At the DFT (PBE) level, cubic perovskite SrNbO₃ [No. 221] (wavelength: 633, thickness: 10) shows a yellowness b* of 24, a chroma C* of 73, a share of sunlight that a flat surface absorbs of 39 %, a share of daylight that a film 10 nm thick passes of 97 % and a width of the hyperbolic range of photon energy of 0.00 eV.

According to DFT (r2SCAN), NaZr₂CO₂ [No. 164] (wavelength: 633, thickness: 10) has a yellowness b* of -25, a chroma C* of 25, a share of sunlight that a flat surface absorbs of 52 %, a transmittance of daylight through a film 10 nm thick of 80 %, a width of the hyperbolic range of photon energy of 1.54 eV and a contrast of the reflectance between polarisations at 633 nm of 25 points.